First-principles data

Crystal  Space group  Method  Result
Y2IrSi3  P63/mmc  r2SCAN meta-GGA  unit cell volume 458.6 Å³; number of formula units Z 4
indium tin telluride InSn4Te  R-3m  r2SCAN meta-GGA  unit cell volume (hexagonal axes) 1306 Å³; number of atoms in the cell 36
B4P3N  P-43m  PET-OMAD-S (machine-learned potential)  unit cell volume (8 atoms) 80.35 Å³
calcium gold zinc phosphide Ca3Au2Zn2P4  P-3m1  r2SCAN+rVV10  unit cell volume 219.3 Å³; number of formula units Z 1
strontium copper phosphide SrCu4P2  R-3m  DFT (PBEsol)  unit cell volume (hexagonal axes) 319.4 Å³; number of atoms in the cell 21
Cu2MgSnTe4  I-42m  HSE06 hybrid DFT  unit cell volume (16 atoms) 483.2 Å³
Li2BeGeO4  I-4  r2SCAN meta-GGA  unit cell volume (Z = 2) 149.0 Å³
Ba2Pt2CdZn intermetallic  P-4m2  r2SCAN meta-GGA  unit cell volume 158.0 Å³; number of atoms in the cell 6; volume per atom 26.34 Å³
Fr2NbOF5  I4mm  PET-MAD-S 1.6 (machine-learned potential)  unit cell volume 431.6 Å³; number of atoms in the cell 18; volume per atom 23.98 Å³
aluminum gallium vanadium oxide AlGaV2O8  C2/m  r2SCAN meta-GGA  unit cell volume (24 atoms) 266.5 Å³; volume per atom 11.11 Å³
TiNbVAl intermetallic  F-43m  r2SCAN meta-GGA  unit cell volume (Z = 4) 260.0 Å³
In4As2PSb  P-42m  PET-MAD-S 1.6 (machine-learned potential)  unit cell volume (8 atoms) 233.9 Å³